Simulation summary

formula & symmetry & theory & result & experimental value \\
\hline
orthorhombic dimanganese boride (Mn2B) & - & DFT (r2SCAN) & S_vib at 50 K 0.9 J/(mol K); S_vib at 100 K 8.1 J/(mol K); S_vib at 200 K 30.9 J/(mol K); S_vib at 298 K 52.2 J/(mol K); S_vib at 600 K 97.8 J/(mol K); S_vib at 1000 K 134.4 J/(mol K) & Mn2B (tetragonal, I4/mcm): standard entropy 66.4 J/(mol K) (298 K) \\
cubic Sr3InO & Pm-3m & PET-OMAD-S (machine-learned potential) & lowest zone-center optical phonon frequency (negative if imaginary) 84.68 cm^-1; directionally averaged linear coefficient of thermal expansion (CTE) at room temperature 16.09 ppm/K; thermodynamic Grüneisen parameter γ_th at room temperature 1.415; isobaric heat capacity at room temperature 122.05 J/(mol K); entropy at 298.15 K 203.80 J/(mol K) & - \\